Calculated properties

DFT (PBEsol) run on GaAlNSb (R3m) finished: volume = 17.9 Å³/atom
DFT (r2SCAN) run on Ni2Si on Si(001), with segregated Sb finished: interface energy = 1.27 J/m²
hybrid DFT (HSE06) run on alpha-quartz SiO2 (P3221), C on O's site next to Hf on Si's site (remark: C_O–Hf_Si(+4) can rearrange into a lower defect; C_O–Hf_Si(+4) has rearranged away from the named sites; C_O–Hf_Si(+4) may not be converged; C_O–Hf_Si(+3) has rearranged away from the named sites; C_O–Hf_Si(+3) may not be converged; the host may rearrange around C_O–Hf_Si(+3); the host may rearrange around C_O–Hf_Si(+4)) finished: transition level above valence band (+4/+3) = 0.39 eV, transition level below conduction band (+4/+3) = 7.39 eV
r2SCAN with spin–orbit coupling run on RaGa2As2O7 (R32) finished: valence spin splitting = 2 meV, conduction spin splitting = 10 meV
DD-RSH-CAM run on Cu2ZnSiTe2S2 (C2), Te vacancy finished: transition level above valence band (+2/0) = 0.32 eV, transition level below conduction band (+2/0) = 1.80 eV
r2SCAN shifted to the HSE06 gap run on CsGa(SeO4)2 (C2/m) finished: refractive index at long wavelengths = 1.68, electronic permittivity = 2.81, refractive index at 589 nm = 1.70, birefringence at long wavelengths = 0.028, birefringence at 589 nm = 0.029, Abbe number = 51
r2SCAN+U run on Li2CoCl4 (P2/m) finished: energy above hull = 0.0 meV/atom, density = 2.67 g/cm³
r2SCAN+rVV10 run on TiNbWAl5 (P4/mmm), Re substituting for W, 1 in 4 finished: substitution energy = 0.13 eV